Simulation summary

r2SCAN meta-GGA gives Y₃AuAl₃Ge₂ (P6̄2m) a real part of the relative permittivity at 633 nm of 4.8 and an imaginary part of the dielectric function at 633 nm of 20.
HSE06 hybrid DFT gives Li₅NiSi₂O₈ (C2) a magnitude of the largest Ni magnetic moment within atomic spheres of 2.02 μ_B and a magnitude of the largest O magnetic moment within atomic spheres of 0.18 μ_B.
r2SCAN+rVV10 predicts that the (312) surface of MgCd2Te3 (Imm2) has a surface energy per unit area of 0.41 J/m^2.
a dielectric-dependent hybrid with spin–orbit coupling predicts that a β-Al₁.₂₅In₀.₅Ga₀.₂₅O₃/β-Al₁.₅In₀.₅O₃ heterostructure, pseudomorphic on β-Al₀.₅Ga₁.₅O₃(001) has a conduction band lineup (second layer measured from the first layer) of 0.372 eV, a calculated band gap Eg of the first layer of 5.603 eV and a calculated band gap Eg of the second layer of 6.140 eV.
r2SCAN+U gives BaCoF₄ (I4/mcm) a saturation magnetic polarisation Js of 0.35 T.
r2SCAN shifted to the HSE06 gap predicts that Ba₄CaH₁₀ (R3̄m) has a calculated absorption onset relative to the band gap of 1.51 eV, a direct absorption onset at α = 10 μm⁻¹ of 4.16 eV, a direct-transition absorption coefficient α(589 nm) of 0.00 per μm and an ideal solar cell efficiency η (thickness L = 0.5 μm, direct absorption) of 1.4 %.
r2SCAN meta-GGA predicts that NaInSnF6 (P312) (+1% biaxial strain in the (0001) plane) has a min. optical phonon freq. at Γ (imag. as negative) of 47.34 cm⁻¹.
r2SCAN meta-GGA predicts that LuSb₂O₄I (P4/mmm) has a formation enthalpy of -2.03 eV per atom.
PET-OMAD-S (machine-learned potential) gives TiPdAu (I4mm) (-1.5% biaxial strain in the (110) plane) (remark: without LO-TO splitting) a top zone-centre optical mode of 230 cm⁻¹.
r2SCAN meta-GGA gives the 119Sn Mössbauer effect in Sc₅SnGe₂ (I4/mcm) a Sn Mössbauer isomer shift with respect to CaSnO₃ or SnO₂ of 1.69 mm/s, a ΔEQ(Sn) of -0.02 mm/s, an electric field gradient Vzz at Sn of 0.21 ×10²¹ V/m² and a tin electric field gradient (EFG) asymmetry parameter of 0.00.
HSE06 with spin–orbit coupling predicts that mobile electrons in Cu₂ZnSiSeS₃ (Cm) has a Seebeck coefficient α for a doping density of 1e+18/cm³ at 300 K of -302 μV/K, a Seebeck coefficient α for a doping density of 1e+19/cm³ at 300 K of -128 μV/K and a Seebeck coefficient α for a doping density of 1e+20/cm³ at 300 K of -40 μV/K.
HSE06 with spin–orbit coupling gives electrons in BaSr3O4 (Cmmm) a Seebeck coefficient α for a doping density of 1e+18/cm³ at 600 K of -591 μV/K, a Seebeck coefficient α for a doping density of 1e+19/cm³ at 600 K of -394 μV/K, a Seebeck coefficient α for a doping density of 1e+20/cm³ at 600 K of -210 μV/K and a Seebeck coefficient α for a doping density of 1e+21/cm³ at 600 K of -71 μV/K.
HSE06 hybrid DFT gives Sr2Bi2O2Te3 (C2/m) a calculated smallest direct gap of 1.63 eV, a calculated electronic band gap Eg with SOC included of 0.84 eV and a calculated direct band gap with SOC of 0.84 eV.
the bands' velocities (r2SCAN, with PBEsol's spin-orbit correction) gives ScHf₃ (P6₃/mmc) a plasma frequency (r2SCAN, with any SOC correction) of 3.06 eV.
r2SCAN meta-GGA gives Ga₅P₃Se₃ (Pmm2) a largest linear electro-optic coefficient of 3.03 pm/V, a maximum n³r of 70.8 pm/V and a largest n³r divided by the dielectric constant along the field of 6.31 pm/V.
r2SCAN meta-GGA predicts that ScTiCu4GaAl (P4/mmm) has an absorption cross section per unit volume of a small sphere in water from 400 to 700 nm of 14 μm²/μm³ and an absorption cross section per unit volume of a small sphere in water from 700 to 1350 nm of 6.6 μm²/μm³.
r2SCAN meta-GGA predicts that SiN2 (Pa-3) has a max. phonon frequency of 1019 cm⁻¹, an average phonon wavenumber of 669 cm⁻¹, a θD (from mean phonon frequency) of 1283 K, a max. phononic bandgap width of 79 cm⁻¹, a zero-point vibrational energy of 124.4 meV per atom and a constant-volume specific heat (Cv, 298 K) of 0.622 J/(g K).
r2SCAN with spin–orbit coupling gives SrCaZnBi₂ (Cmc2₁) (remark: The undoped crystal's own electrons and holes change the coefficient by 10 μV/K or more up to 10¹⁹ per cm³ at 300 K, up to 10²⁰ at 600 K and up to 10²⁰ at 900 K, and the second set's often at heavier doping and lower temperature too. Those values, of which some even have their sign reversed, hang on the overlap, and on giving electrons and holes the same relaxation time. r2SCAN can close a real gap. HSE06 gives these bands no gap) an undoped electrical conductivity over relaxation time at 300 K of 4.7 ×10¹⁸ per Ω m s, an undoped electrical conductivity over relaxation time at 600 K of 6.3 ×10¹⁸ per Ω m s and an undoped electrical conductivity over relaxation time at 900 K of 8.5 ×10¹⁸ per Ω m s.
HSE06 hybrid DFT predicts that Sr₄PbCeO₈ (P2/m) has a calculated E_gap of 3.06 eV.
r2SCAN meta-GGA gives Ba₃InGaGe₂ (Imm2) a plasma frequency of 2.14 eV, a square root of the mean-square Fermi velocity of 3.88 ×10⁵ m/s, a ρλ of 43.9 ×10⁻¹⁶ Ω m², a lowest plasma frequency ωp of 0.70 eV, a plasma frequency along the direction where it is highest of 2.96 eV and a resistivity × MFP along the best axis of 24.0 ×10⁻¹⁶ Ω m².
DFT (PBEsol) predicts that Cd₂Al₂O₅ (R3m) has an electron band mass of 0.21 m_e.
r2SCAN+rVV10 with HSE06 band edges gives pyrite-type CuS₂(110)/cubic CdTe(110) (remark: this method failed a lab check: a barrier's change between two metals on one substrate) an n-type SBH of 0.53 eV and a p-type SBH of 0.76 eV.
r2SCAN+rVV10 predicts that Tl₄Nb₂S₁₁ (P1̄) has a me* (4° from [001]) of 2.6 m_e, an effective mass of electrons at an angle of 9° to the normal of the (100) plane of 5.2 m_e and a me* at 14° from the (010) plane normal of 13 m_e.
DFT-LDA gives NiO (Fm3̄m) (+1.6% biaxial strain in the (001) plane) (remark: not the ground state; doubtful) a ΔE vs. the undeformed cell of 5.101 meV per atom and an average in-plane normal stress (+ tensile, − compressive) of 5.973 GPa.
r2SCAN+rVV10 predicts that SrAgSeBr (R-3m) has an electric field gradient Vzz at Se of 1.23 ×10²¹ V/m², a selenium electric field gradient (EFG) asymmetry parameter of 0.00, an electric field gradient Vzz at Br of -1.52 ×10²¹ V/m², a bromine electric field gradient (EFG) asymmetry parameter of 0.00, an absolute value of eQV_zz/h at the bromine nucleus of 11.4 MHz and a highest ν_NQR(Br) of 5.68 MHz.
OFR2 gives Cr2PtAu5 (I4/mmm) a V/N of 16.2 Å³/atom.
r2SCAN+rVV10 predicts that the fcc Al(100)/monoclinic AlGa₃N₄(010) [wurtzite (11-20)] interface, fit 2 (remark: this method failed a lab check: work of separation) has an interface separation energy of 2.10 J/m^2.
r2SCAN+rVV10 predicts that Zn3In2S6 (P3m1) has a dν/dP of the highest-wavenumber mode of 5.7 cm-1/GPa, a Grüneisen parameter γi of the highest-wavenumber mode of 0.97, a minimum of −∂ln ωi/∂ln V over modes with ωi ≥ 50 cm-1 of -0.2 and a modulus of volume elasticity of 68 GPa.
r2SCAN meta-GGA predicts that Ti₂AgAl₃ (R3̄m) has a saturation magnetic polarisation Js of 0.22 T and a spin polarization of the density of states at the Fermi level of -50 %.
r2SCAN meta-GGA predicts that Pd₂Cu₅Ag (I4/mmm) has an unscreened Drude plasma energy of 6.92 eV, a lowest of the three principal unscreened plasma energies of 6.74 eV, a −ε′/ε″ (633 nm) of 0.67, a solar absorptivity of the opaque material of 32 %, a daylight transmission at 10 nm thickness of 31 % and a spectral width of the hyperbolic regime of 0.00 eV.
r2SCAN meta-GGA gives rock-salt NpAs a crystal density of 9.88 g/cm^3.
r2SCAN+U predicts that Ba₂FeSnO₆ (Fm3̄m) has an electron occupation of the 5p subshell per tin atom of 0.9, a centre of gravity of the occupied Sn 5p states with respect to the Fermi energy of -4.12 eV, an electron occupation of the 2p subshell per oxygen atom of 5.2 and a centre of gravity of the occupied O 2p states with respect to the Fermi energy of -2.03 eV.